Simulation summary

r2SCAN predicts that hexagonal SnInCu₆ (space group P6̄m2, no. 187) has a N(EF) with SOC of 0.29 per eV per atom.

r2SCAN gives tetragonal Ni₂FeW (space group I4/mmm, no. 139) a N(EF) with SOC of 0.71 per eV per atom and a cohesive energy including spin-orbit coupling of 5.26 eV atom⁻¹.

r2SCAN+rVV10 predicts that CuAu2SnTe4 (space group I-42m) has a N(EF) with SOC of 0.44 per eV per atom.

r2SCAN gives tetragonal Pd₃IrCa₂Si₄ (space group P4̄m2, no. 115) a N(EF) with SOC of 0.36 per eV per atom.

r2SCAN predicts that MgZrIr2 (space group P4/mmm) has a N(EF) with SOC of 0.27 per eV per atom and a cohesive energy including spin-orbit coupling of 5.80 eV atom⁻¹.

r2SCAN gives tetragonal Au₂CuPd (space group P4/mmm, no. 123) a N(EF) with SOC of 0.30 per eV per atom.

r2SCAN predicts that monoclinic UPd₂Na₂Se₄ (space group C2/m, no. 12) has a N(EF) with SOC of 0.31 per eV per atom.

r2SCAN gives tetragonal NiTa₄Si (space group I422, no. 97) a N(EF) with SOC of 0.48 per eV per atom and a cohesive energy including spin-orbit coupling of 7.05 eV atom⁻¹.

r2SCAN gives tetragonal ZnAu₄La₂Si₃ (space group P4̄m2, no. 115) a N(EF) with SOC of 0.36 per eV per atom.

r2SCAN predicts that monoclinic Sn₃In₆Ag (space group P2₁/m, no. 11) has a N(EF) with SOC of 0.40 per eV per atom.

r2SCAN predicts that Sr2ZnSbS5 (space group Cmc21) has a N(EF) with SOC of 0.36 per eV per atom.

r2SCAN predicts that Ti4CBi2 (space group I4/mmm) has a N(EF) with SOC of 0.47 per eV per atom.

r2SCAN gives Sc4Hf3Zr2 (space group P3m1) a N(EF) with SOC of 0.81 per eV per atom and a cohesive energy including spin-orbit coupling of 4.99 eV atom⁻¹.

r2SCAN+rVV10 predicts that tetragonal In₂BePo₄ (space group I4̄, no. 82) has a N(EF) with SOC of 0.002 per eV per atom.

r2SCAN gives orthorhombic Ga₂AuPd₃ (space group Ibam, no. 72) a N(EF) with SOC of 0.25 per eV per atom.

r2SCAN gives tetragonal AlPt₄Ca₂Ge₃ (space group P4̄m2, no. 115) a N(EF) with SOC of 0.55 per eV per atom.

r2SCAN gives orthorhombic Al₄PtCa (space group Cmcm, no. 63) a N(EF) with SOC of 0.28 per eV per atom and a cohesive energy including spin-orbit coupling of 4.26 eV atom⁻¹.

r2SCAN predicts that orthorhombic WNb₂Ta₃ (space group Imma, no. 74) has a N(EF) with SOC of 1.13 per eV per atom and a cohesive energy including spin-orbit coupling of 7.17 eV atom⁻¹.

r2SCAN predicts that Ti3P-type Ta₃Ge has a N(EF) with SOC of 0.49 per eV per atom.

r2SCAN gives tetragonal NbTa₂Si₂ (space group P4/mbm, no. 127) a N(EF) with SOC of 0.59 per eV per atom and a cohesive energy including spin-orbit coupling of 6.76 eV atom⁻¹.

r2SCAN predicts that cubic Nb₃Sb (space group Pm3̄n, no. 223) has a N(EF) with SOC of 0.33 per eV per atom.

r2SCAN predicts that cubic MgSr₄Sb₃O₁₂ (space group Im3̄m, no. 229) has a N(EF) with SOC of 0.07 per eV per atom.

r2SCAN gives orthorhombic Au₆Y₂La (space group Immm, no. 71) a N(EF) with SOC of 0.49 per eV per atom.

r2SCAN gives monoclinic WPu₃Na₄N₈ (space group C2/m, no. 12) a N(EF) with SOC of 0.15 per eV per atom.